{"compound": "hafnium indium carbide MAX phase", "method": "PBEsol", "volume of the conventional unit cell (Z = 2) [Å³]": 137.6, "volume per atom [Å³]": 17.20}
{"compound": "Li3CdTi4Al4Ga4", "space_group": "Fmm2", "method": "MACE-MPA-0 (machine-learned potential)", "unit cell volume [Å³]": 1002, "number of atoms in the cell": 64}
{"compound": "Ta₅Hf₂", "space_group": "No. 139", "method": "r²SCAN", "cell volume [Å³]": 269.8, "number of atoms in the cell": 14}
{"compound": "In2TaO5", "space_group": "Immm", "method": "r²SCAN", "cell volume V (Z = 2) [Å³]": 238.9, "volume per atom [Å³]": 14.93}
{"compound": "Li2MgHgF6", "space_group": "R3", "method": "SCAN+rVV10", "unit-cell volume (hexagonal axes) [Å³]": 322.3, "number of formula units Z": 3}
{"compound": "VMgSrN₃", "space_group": "No. 9", "method": "r²SCAN", "unit cell volume (24 atoms) [Å³]": 343.7}
{"compound": "Ti2Pt2Ni2InAl", "space_group": "P-4m2", "method": "r²SCAN", "unit-cell volume [Å³]": 117.3, "number of formula units Z": 1}
{"compound": "SnMgNa₂Se₄", "space_group": "No. 13", "method": "r²SCAN+rVV10", "unit cell volume [Å³]": 369.1, "number of formula units Z": 2}
{"compound": "AlGa3TeSeS2", "space_group": "P1", "method": "r²SCAN+D3(BJ)", "cell volume V [Å³]": 195.7, "number of formula units Z": 1}
{"compound": "GaScP₂", "space_group": "No. 166", "method": "PET-MAD-S 1.6 (machine-learned potential)", "unit cell volume (hexagonal axes, 12 atoms) [Å³]": 215.8}
{"compound": "V₇Fe₈O₂₄", "space_group": "No. 146", "method": "r²SCAN+U", "cell volume (hexagonal axes, 117 atoms) [Å³]": 1204}
{"compound": "PbNi2SnO6", "space_group": "R3", "method": "r²SCAN+U", "unit-cell volume (hexagonal axes) [Å³]": 343.8, "number of formula units Z": 3, "volume per atom [Å³]": 11.46}